DFT results

Q: What does r2SCAN+rVV10 give for C20H24Cl4N6Zn2 (space group P-1)?
A: The energy above hull (E$_{hull}$) is 196 meV atom⁻¹, the cohesive energy of the solid is 4.62 eV atom⁻¹ and the density is 1.69 g cm⁻³.

Q: What does r2SCAN+rVV10 give for P63/mmc Tb(10-10) on Fm-3m YSe(100)?
A: The ideal work of separation is 1.33 J m⁻², the shortest nearest-neighbour distance across the interface is 2.81 Å and the work function difference (Tb minus YSe) is 0.705 eV.

Q: What does HSE12s give for the (11$\bar{2}$0) surface of Hf$_{2}$ZrSiC$_{4}$ (space group P3m1, no. 156) (film thickness 3.5 Å)?
A: The theoretical energy band gap is 1.47 eV.

Task: estimate the r2SCAN+rVV10 result for LaYCl$_{6}$ (space group R$\bar{3}$, no. 148).
Answer: La 5d electron count per atom (filled states) 1.5, La 4f electron count per atom (filled states) 0.2, occupied La 4f band centre relative to the VBM -0.76 eV, Y 4d electron count per atom (filled states) 1.6, Cl 3p electron count per atom (filled states) 5.4 and occupied Cl 3p band centre relative to the VBM -1.02 eV

Q: What does r2SCAN give for Ti$_{2}$Co$_{4}$GaGe (space group R$\bar{3}$m, no. 166)?
A: The ε$_{2}$ at 3 eV excluding the intraband (Drude) term is 32 and the ε$_{2}$ at 5 eV excluding the intraband (Drude) term is 9.7.

Q: What does r2SCAN+U give for Sr$_{3}$Mn$_{2}$FeO$_{9}$ (space group P$\bar{3}$m1, no. 164)?
A: The centroid of the Sr-projected phonon DOS is 131 cm^-1, the centroid of the Mn-projected phonon DOS is 308 cm^-1, the centroid of the Fe-projected phonon DOS is 247 cm^-1 and the centroid of the O-projected phonon DOS is 377 cm^-1.

Task: estimate the PET-OMat-S (machine-learned potential) result for SrLi$_{2}$GeS$_{2}$Se$_{2}$ (space group C2, no. 5).
Answer: G$_{H}$ 18.51 GPa, VRH Young's modulus 47.42 GPa, polycrystalline Poisson's ratio ν (Hill average) 0.281, longitudinal sound speed in the polycrystalline material 4.133 km s⁻¹, transverse acoustic velocity v$_{T}$ in polycrystalline form 2.282 km s⁻¹ and θ$_{D}$^el 265.7 K

Task: estimate the r2SCAN result for LiGd$_{4}$AuO$_{8}$ (space group Cmmm, no. 65).
Answer: magnetic moment per atom 0.00 Bohr magnetons per atom

Q: What does r2SCAN+SOC give for electrons in Cs3(NH3)4F3 (space group I-43d)?
A: The maximum PF/τ at 300 K is 2.8 ×10¹⁰ W/(m K² s), the maximum PF/τ at 600 K is 7.6 ×10¹⁰ W/(m K² s) and the maximum PF/τ at 900 K is 14 ×10¹⁰ W/(m K² s).

Q: What does r2SCAN give for PrCu2In (space group Fm-3m)?
A: The unscreened Drude ħω_p is 4.30 eV, the energy of the lowest plasmon mode is 12.34 eV, the solar-weighted absorptance of an optically thick sample is 46 %, the T$_{lum}$ (film thickness 10 nm) is 23 % and the mean imaginary part of the interband dielectric function from 800 to 2500 nm is 26.

Q: What does r2SCAN give for La$_{4}$Rh$_{2}$Ir (space group Fdd2, no. 43)?
A: The modulus of elasticity in shear is 16.6 GPa, the E is 45.4 GPa, the Poisson's ratio ν is 0.37, the density is 7.91 g cm⁻³, the bulk modulus under hydrostatic loading is 57.8 GPa and the universal elastic anisotropy (A$_{U}$) is 0.55.

Task: estimate the r2SCAN result for Ti$_{6}$AgBi (space group Amm2, no. 38).
Answer: Ti 3d electron count per atom (filled states) 3.0, occupied Ti 3d band center relative to the Fermi level -1.26 eV, Ag 4d electron count per atom (filled states) 9.7, occupied Ag 4d band center relative to the Fermi level -5.28 eV, Bi 6s electron count per atom (filled states) 1.6 and occupied Bi 6s band center relative to the Fermi level -12.20 eV

Task: estimate the r2SCAN+rVV10 shifted to the HSE06 gap result for K$_{2}$AuCl$_{4}$ (space group P4/mmm, no. 123).
Answer: static refractive index n(0) 1.93, electronic dielectric constant 3.71, long-wavelength Δn 0.447, birefringence value (Δn) at λ = 589 nm 1.325, direct-transition absorption onset at α = 1 × 10⁴ cm⁻¹ 1.79 eV and theoretical absorption edge offset above E$_{g}$ 0.05 eV

Task: estimate the HSE06 result for a random substitutional alloy of Cu$_{2}$SiSe$_{1.875}$S$_{1.125}$ (space group Cc, no. 9).
Answer: theoretical energy gap including spin-orbit interaction 1.71 eV and theoretical band-gap bowing 0.29 eV

Q: What does r2SCAN give for Pa(SO4)2Br (space group P-3m1)?
A: The m* of holes parallel to the (001) plane is 7.5 m_0 and the effective mass of holes in the c direction is 40 m_0.

Task: estimate the r2SCAN result for VPd2Cu (space group I4/mmm).
Answer: stiffness matrix element C$_{11}$ 231 GPa, stiffness matrix element C$_{12}$ 146 GPa, stiffness matrix element C$_{13}$ 139 GPa, stiffness matrix element C$_{33}$ 250 GPa, stiffness matrix element C$_{44}$ 102 GPa and stiffness matrix element C$_{66}$ 129 GPa